We ran r2SCAN on mercuric oxide in No. 216 (temperature: 300, doping: 20) and found that its transport effective mass of electrons for n = 10²⁰ cm⁻³ at 300 K is 1.48 m₀, its Nv*K* for electrons (n = 10²⁰ cm⁻³, T = 300 K) is 2.6, its n-type PF_max (best axis, 300 K, τ = 10 fs) is 11.7 μW/(cm K²), its hole conductivity effective mass m*c (p = 10²⁰ cm⁻³, T = 300 K) is 1.92 m₀, its Fermi surface complexity factor at 300 K for a hole concentration of 10²⁰ cm⁻³ is 3.7 and its doping-optimized p-type power factor along the most favorable axis at 300 K for a 10 fs scattering time is 19.1 μW/(cm K²).
When AuTe2Cl in No. 63 (temperature: 300, doping: 20) is calculated with r2SCAN, the transport effective mass of electrons for n = 10²⁰ cm⁻³ at 300 K is 0.42 m₀, the Nv*K* for electrons (n = 10²⁰ cm⁻³, T = 300 K) is 3.7, the hole conductivity effective mass m*c (p = 10²⁰ cm⁻³, T = 300 K) is 0.16 m₀, the Fermi surface complexity factor at 300 K for a hole concentration of 10²⁰ cm⁻³ is 2.1 and the two-signed Seebeck coefficient at 300 K is 0 μV K⁻¹.